DFT results

At the r2SCAN shifted to the HSE06 gap level, Cs₃RbMg₂Pb₂ (Pm) shows a long-wavelength refractive index of 3.40, a high-frequency dielectric constant ε∞ of 11.6, an optical constant n at 589 nm of 2.39, a Δn(λ → ∞) of 0.660, a refractive-index anisotropy at 589 nm of 0.445 and an energy at which direct absorption first reaches 1 per micrometre of 0.71 eV. According to DFT-PBE, KB₃O₅ (potassium triborate) (P2₁/c) has a computed direct band gap of 5.21 eV. According to r2SCAN+rVV10, KCe₃S₆ (P2₁/m) has an intraband plasma frequency of 0.21 eV, a root mean square (RMS) electron velocity on the Fermi surface of 0.17 ×10⁵ m/s, a product of electrical resistivity ρ and carrier mean free path λ of 207 ×10⁻¹⁶ Ω m², a minimum plasma frequency of 0.02 eV, a maximum plasma frequency of 0.36 eV and a ρλ along the most favorable axis of 74.7 ×10⁻¹⁶ Ω m². At the r2SCAN+rVV10 level, RbPo (Pbam) shows an E(VB) − E(VB−1) of 0.38 eV. At the r2SCAN + spin-orbit coupling level, electrons in γ-Si3N4 (Fd-3m) shows a Seebeck coefficient S at room temperature and doping concentration 1e+18 cm⁻³ of -469 μV K⁻¹, a Seebeck coefficient S at room temperature and doping concentration 1e+19 cm⁻³ of -275 μV K⁻¹, a Seebeck coefficient S at room temperature and doping concentration 1e+20 cm⁻³ of -107 μV K⁻¹ and a Seebeck coefficient S at room temperature and doping concentration 1e+21 cm⁻³ of -26 μV K⁻¹. At the hybrid DFT (HSE06) level, Rb₂Ni₃InF₁₂ (R3̄m) shows a largest magnitude of the magnetisation integrated over one Ni-centred atomic sphere of 1.53 Bohr magnetons. According to DD-RSH-CAM, indium at the cadmium position (InCd) in Cd₂ZnTe₂Se (Cmc2₁) (remark: further charges may be stable) has a (1+/0) charge transition level above the VBM of 2.15 eV, a (1+/0) charge transition level below the CBM of 0.05 eV, a (0/1-) charge transition level above the VBM of 2.18 eV and a (0/1-) charge transition level below the CBM of 0.02 eV. At the DFT (r2SCAN) level, Sc₂ZrNiCu₂Ga₃ (Amm2) shows an interband ε2 at 3 eV of 14 and an interband ε2 at 5 eV of 8.8. According to hybrid DFT (HSE06), Ta₂VNi (P4/mmm) has a computed E_gap of 0.00 eV. According to r2SCAN+U, Ba₅SrLa₂Fe₄O₁₅ (Cc) has a net magnetization of 0.27 T. According to r2SCAN + spin-orbit coupling, p-type transport in HfPtSi (Pnma) (remark: The undoped crystal's own electrons and holes change the coefficient by 10 μV/K or more up to 10²⁰ per cm³ at 300 K, up to 10²¹ at 600 K and up to 10²¹ at 900 K, and the second set's often at heavier doping and lower temperature too. Those values, of which some even have their sign reversed, hang on the overlap, and on giving electrons and holes the same relaxation time. HSE06 gives these bands no gap) has a maximum PF/τ at room temperature of 13 ×10¹⁰ W/(m K² s), a maximum PF/τ at 600 K of 16 ×10¹⁰ W/(m K² s) and a maximum PF/τ at 900 K of 12 ×10¹⁰ W/(m K² s). According to DFT (r2SCAN), BaMg9Ag3 (C2/m) has an absorption cross section per unit volume of a small sphere in water from 400 to 700 nm of 16 μm²/μm³ and an absorption cross section per unit volume of a small sphere in water from 700 to 1350 nm of 3.2 μm²/μm³. According to DFT (r2SCAN), Zr₂₇Ti₂₆GeC₅₄ (P1̄) has a ΔHf of -0.87 eV per atom. According to PET-OMAD-S (machine-learned potential), CaPbSn₂Te₄ (P2/m) has a mean atomic volume of 32.1 Å^3/atom. According to DFT-PBEsol, BaIn2 (Fd-3m) has an electronic DOS in a window of about ±0.2 eV centered on the Fermi energy of 0.630 states/eV per atom, a modulus of rigidity (Hill average) of 25.26 GPa, an E_VRH of 62.21 GPa, a c11 of 72.61 GPa, a c12 of 21.56 GPa and a c44 of 25.09 GPa. According to DFT (r2SCAN), a statistically disordered mixed crystal of Sr₀.₇₅Ca₀.₂₅Rh₂Ge₂ (I4/mmm) has a mixing enthalpy ΔH_mix of 3.1 meV per atom, a solid-solution interaction parameter W of 0.083 eV per shared site, a density of 7.56 g/cm^3 and a relative excess volume V^E/V_Vegard of -0.1 %. At the r2SCAN, from the optical spectrum level, La₂YCo (Pnma) shows a plasma frequency ωp of the free electrons of 1.59 eV. According to r2SCAN + spin-orbit coupling, C13H18BF4NO2 (P21) has a valence-band spin splitting of 0.00 meV and a spin splitting of the conduction band of 0.00 meV. According to r2SCAN+rVV10 with HSE06 band edges, tetragonal Ga₂AsP (100) [zincblende (110)]/monoclinic Ga₂O₃ (100) has a VBO (Ga₂AsP − Ga₂O₃) of 2.96 eV and a CBO (Ga₂AsP − Ga₂O₃) of 0.55 eV. At the r2SCAN+U level, Ag2ZnCoF6 (P21/c) shows a magnetic moment of 0.00 μB/atom. At the DFT (r2SCAN) level, C14H14MnN10 (P21/c) shows an average spin moment per Mn atom including induced moments of 4.95 Bohr magnetons. At the DFT (r2SCAN) level, V₆Mo₅Al (Immm) shows an unscreened intraband plasma energy of 4.15 eV, a lowest principal unscreened plasma frequency of 3.88 eV, a ħω of the lowest plasmon of 12.97 eV, a Q_LSP (−ε′/ε″) at 633 nm of 0.16, a fraction of incident sunlight absorbed by an opaque specimen of 34 % and a visible light transmittance of a 10 nm film of 16 %. At the DFT (r2SCAN) level, the (101̄4) surface of BaHfP₂ (R3̄m) shows a vacuum work function of 3.39 eV. According to PET-OMat-S (machine-learned potential), TiTa2Ge6 (C222) has a ΔHf of -0.30 eV per atom.